Calculated properties

tetragonal Ge2IrLaRh (I-4m2, tetragonal); r2SCAN; 5d-projected local density of states at the Fermi level per eV per lanthanum atom: 0.55; 4f-projected local density of states at the Fermi level per eV per lanthanum atom: 0.085; 4d-projected local density of states at the Fermi level per eV per rhodium atom: 0.30; 5d-projected local density of states at the Fermi level per eV per iridium atom: 0.29; 4s-projected local density of states at the Fermi level per eV per germanium atom: 0.028; 4p-projected local density of states at the Fermi level per eV per germanium atom: 0.18
LaCoGe3 (Cmmm); r2SCAN; 5d-projected local density of states at the Fermi level per eV per lanthanum atom: 0.48; 4f-projected local density of states at the Fermi level per eV per lanthanum atom: 0.065; 3d-projected local density of states at the Fermi level per eV per cobalt atom: 1.01; 4s-projected local density of states at the Fermi level per eV per germanium atom: 0.022; 4p-projected local density of states at the Fermi level per eV per germanium atom: 0.22
CrRh<sub>4</sub>CuIn<sub>2</sub> intermetallic (P4/mmm, #123); r2SCAN; 3d-projected local density of states at the Fermi level per eV per chromium atom: 0.81; 4d-projected local density of states at the Fermi level per eV per rhodium atom: 0.71; 3d-projected local density of states at the Fermi level per eV per copper atom: 0.22; 5s-projected local density of states at the Fermi level per eV per indium atom: 0.021; 5p-projected local density of states at the Fermi level per eV per indium atom: 0.078
Y<sub>2</sub>Cu<sub>2</sub>Zn intermetallic (P4/mbm, #127); r2SCAN; 4d-projected local density of states at the Fermi level per eV per yttrium atom: 1.30; 3d-projected local density of states at the Fermi level per eV per copper atom: 0.081; 3d-projected local density of states at the Fermi level per eV per zinc atom: 0.008
hafnium rhodium antimonide (HfRh<sub>8</sub>Sb<sub>2</sub>) (Immm, #71); r2SCAN; 5d-projected local density of states at the Fermi level per eV per hafnium atom: 0.16; 4d-projected local density of states at the Fermi level per eV per rhodium atom: 0.82; 5s-projected local density of states at the Fermi level per eV per antimony atom: 0.018; 5p-projected local density of states at the Fermi level per eV per antimony atom: 0.17
Ag2InTeSe4 (I-4m2); r2SCAN; 4d-projected local density of states at the Fermi level per eV per silver atom: 0.10; 5s-projected local density of states at the Fermi level per eV per indium atom: 0.20; 5p-projected local density of states at the Fermi level per eV per indium atom: 0.057; 5s-projected local density of states at the Fermi level per eV per tellurium atom: 0.045; 5p-projected local density of states at the Fermi level per eV per tellurium atom: 0.41; 4p-projected local density of states at the Fermi level per eV per selenium atom: 0.29
Co3MnN4 (I-42m); r2SCAN; 3d-projected local density of states at the Fermi level per eV per cobalt atom: 0.44; 3d-projected local density of states at the Fermi level per eV per manganese atom: 0.29; 2p-projected local density of states at the Fermi level per eV per nitrogen atom: 0.18
Zr<sub>6</sub>MnAu<sub>2</sub> intermetallic (P-62m, #189); r2SCAN; 4d-projected local density of states at the Fermi level per eV per zirconium atom: 1.07; 3d-projected local density of states at the Fermi level per eV per manganese atom: 0.59; 5d-projected local density of states at the Fermi level per eV per gold atom: 0.12
BaIn<sub>4</sub>Sn<sub>3</sub> intermetallic (P4/mmm, #123); r2SCAN; 5d-projected local density of states at the Fermi level per eV per barium atom: 0.28; 5s-projected local density of states at the Fermi level per eV per indium atom: 0.078; 5p-projected local density of states at the Fermi level per eV per indium atom: 0.26; 5s-projected local density of states at the Fermi level per eV per tin atom: 0.077; 5p-projected local density of states at the Fermi level per eV per tin atom: 0.19
TiMnAl<sub>6</sub> intermetallic (P4/mmm, #123); r2SCAN; 3d-projected local density of states at the Fermi level per eV per titanium atom: 0.83; 3d-projected local density of states at the Fermi level per eV per manganese atom: 0.65; 3p-projected local density of states at the Fermi level per eV per aluminum atom: 0.086
La<sub>6</sub>Bi<sub>2</sub>Sb<sub>3</sub>Se (C2/m, #12); r2SCAN+rVV10; 4p-projected local density of states at the Fermi level per eV per selenium atom: 0.031
Ca<sub>5</sub>Ge<sub>2</sub>As<sub>6</sub> (Pbam, #55); r2SCAN; 3d-projected local density of states at the Fermi level per eV per calcium atom: 0.010; 4s-projected local density of states at the Fermi level per eV per germanium atom: 0.004; 4p-projected local density of states at the Fermi level per eV per germanium atom: 0.003; 4s-projected local density of states at the Fermi level per eV per arsenic atom: 0.001; 4p-projected local density of states at the Fermi level per eV per arsenic atom: 0.058
ScTiCo (P-62m); r2SCAN; 3d-projected local density of states at the Fermi level per eV per scandium atom: 0.85; 3d-projected local density of states at the Fermi level per eV per titanium atom: 1.29; 3d-projected local density of states at the Fermi level per eV per cobalt atom: 0.57
Mo2CrRh9 (P4/mmm); r2SCAN; 4d-projected local density of states at the Fermi level per eV per molybdenum atom: 0.59; 3d-projected local density of states at the Fermi level per eV per chromium atom: 1.25; 4d-projected local density of states at the Fermi level per eV per rhodium atom: 0.64
Hf2PtZn (P4/mmm); r2SCAN; 5d-projected local density of states at the Fermi level per eV per hafnium atom: 0.93; 5d-projected local density of states at the Fermi level per eV per platinum atom: 0.35; 3d-projected local density of states at the Fermi level per eV per zinc atom: 0.013
CaZnIn<sub>3</sub> intermetallic (I4mm, #107); r2SCAN; 3d-projected local density of states at the Fermi level per eV per calcium atom: 0.17; 3d-projected local density of states at the Fermi level per eV per zinc atom: 0.005; 5s-projected local density of states at the Fermi level per eV per indium atom: 0.040; 5p-projected local density of states at the Fermi level per eV per indium atom: 0.17
Sr3Zn4Ga2 (C2/m); r2SCAN; 4d-projected local density of states at the Fermi level per eV per strontium atom: 0.60; 3d-projected local density of states at the Fermi level per eV per zinc atom: 0.011; 4s-projected local density of states at the Fermi level per eV per gallium atom: 0.020; 4p-projected local density of states at the Fermi level per eV per gallium atom: 1.11
Ta<sub>2</sub>Cr<sub>3</sub>Al intermetallic (R-3m, #166); r2SCAN; 5d-projected local density of states at the Fermi level per eV per tantalum atom: 0.47; 3d-projected local density of states at the Fermi level per eV per chromium atom: 0.57; 3p-projected local density of states at the Fermi level per eV per aluminum atom: 0.15
Zr<sub>8</sub>Cu<sub>3</sub>Zn intermetallic (P4/mmm, #123); r2SCAN; 4d-projected local density of states at the Fermi level per eV per zirconium atom: 0.71; 3d-projected local density of states at the Fermi level per eV per copper atom: 0.092; 3d-projected local density of states at the Fermi level per eV per zinc atom: 0.014
ytterbium palladium germanide (Yb<sub>2</sub>PdGe<sub>6</sub>) (Amm2, #38); r2SCAN; 5d-projected local density of states at the Fermi level per eV per ytterbium atom: 0.35; 4f-projected local density of states at the Fermi level per eV per ytterbium atom: 1.38; 4d-projected local density of states at the Fermi level per eV per palladium atom: 0.20; 4s-projected local density of states at the Fermi level per eV per germanium atom: 0.026; 4p-projected local density of states at the Fermi level per eV per germanium atom: 0.29
LaAu<sub>2</sub>Ga<sub>2</sub> intermetallic (P4/nmm, #129); r2SCAN; 5d-projected local density of states at the Fermi level per eV per lanthanum atom: 0.99; 4f-projected local density of states at the Fermi level per eV per lanthanum atom: 0.11; 5d-projected local density of states at the Fermi level per eV per gold atom: 0.13; 4s-projected local density of states at the Fermi level per eV per gallium atom: 0.053; 4p-projected local density of states at the Fermi level per eV per gallium atom: 0.51
MnCo3 (P-6m2); r2SCAN; 3d-projected local density of states at the Fermi level per eV per manganese atom: 0.34; 3d-projected local density of states at the Fermi level per eV per cobalt atom: 0.83
magnesium palladium telluride (MgPdTe) (F-43m, #216); r2SCAN; 4d-projected local density of states at the Fermi level per eV per palladium atom: 0.025; 5s-projected local density of states at the Fermi level per eV per tellurium atom: 0.004; 5p-projected local density of states at the Fermi level per eV per tellurium atom: 0.056
HfTi<sub>2</sub>Mo intermetallic (P4/mmm, #123); r2SCAN; 5d-projected local density of states at the Fermi level per eV per hafnium atom: 1.44; 3d-projected local density of states at the Fermi level per eV per titanium atom: 1.32; 4d-projected local density of states at the Fermi level per eV per molybdenum atom: 1.18
lanthanum palladium germanide (La<sub>3</sub>Pd<sub>20</sub>Ge<sub>6</sub>) (Fm-3m, #225); r2SCAN; 5d-projected local density of states at the Fermi level per eV per lanthanum atom: 0.45; 4f-projected local density of states at the Fermi level per eV per lanthanum atom: 0.044; 4d-projected local density of states at the Fermi level per eV per palladium atom: 0.21; 4s-projected local density of states at the Fermi level per eV per germanium atom: 0.025; 4p-projected local density of states at the Fermi level per eV per germanium atom: 0.45
V<sub>2</sub>Ru<sub>3</sub>In intermetallic (P4/mmm, #123); r2SCAN; 3d-projected local density of states at the Fermi level per eV per vanadium atom: 1.28; 4d-projected local density of states at the Fermi level per eV per ruthenium atom: 0.55; 5s-projected local density of states at the Fermi level per eV per indium atom: 0.018; 5p-projected local density of states at the Fermi level per eV per indium atom: 0.18
Sc<sub>10</sub>Ge<sub>3</sub>Sb<sub>3</sub> (P-62m, #189); r2SCAN; 3d-projected local density of states at the Fermi level per eV per scandium atom: 1.01; 4s-projected local density of states at the Fermi level per eV per germanium atom: 0.004; 4p-projected local density of states at the Fermi level per eV per germanium atom: 0.061; 5s-projected local density of states at the Fermi level per eV per antimony atom: 0.005; 5p-projected local density of states at the Fermi level per eV per antimony atom: 0.051
C<sub>16</sub>H<sub>8</sub>Br<sub>4</sub>I<sub>3</sub>S<sub>12</sub> (P-1, #2); r2SCAN+rVV10; 2p-projected local density of states at the Fermi level per eV per carbon atom: 0.11; 1s-projected local density of states at the Fermi level per eV per hydrogen atom: 0.002; 3p-projected local density of states at the Fermi level per eV per sulfur atom: 0.27; 5p-projected local density of states at the Fermi level per eV per iodine atom: 0.005; 4p-projected local density of states at the Fermi level per eV per bromine atom: 0.031
Hf<sub>4</sub>NbZn<sub>5</sub> intermetallic (P4/mmm, #123); r2SCAN; 5d-projected local density of states at the Fermi level per eV per hafnium atom: 0.35; 4d-projected local density of states at the Fermi level per eV per niobium atom: 0.39; 3d-projected local density of states at the Fermi level per eV per zinc atom: 0.007
yttrium rhodium silicide (Y<sub>2</sub>RhSi<sub>2</sub>) (P4/mbm, #127); r2SCAN; 4d-projected local density of states at the Fermi level per eV per yttrium atom: 0.71; 4d-projected local density of states at the Fermi level per eV per rhodium atom: 0.34; 3p-projected local density of states at the Fermi level per eV per silicon atom: 0.15
barium lead nitride (Ba<sub>9</sub>Pb<sub>3</sub>N<sub>2</sub>) (P-3m1, #164); r2SCAN; 5d-projected local density of states at the Fermi level per eV per barium atom: 0.17; 6s-projected local density of states at the Fermi level per eV per lead atom: 0.002; 6p-projected local density of states at the Fermi level per eV per lead atom: 0.13; 2p-projected local density of states at the Fermi level per eV per nitrogen atom: 0.13
Sr<sub>5</sub>Ge<sub>2</sub>Si (I4/mcm, #140); r2SCAN; 4d-projected local density of states at the Fermi level per eV per strontium atom: 0.20; 4s-projected local density of states at the Fermi level per eV per germanium atom: 0.007; 4p-projected local density of states at the Fermi level per eV per germanium atom: 0.38; 3p-projected local density of states at the Fermi level per eV per silicon atom: 0.073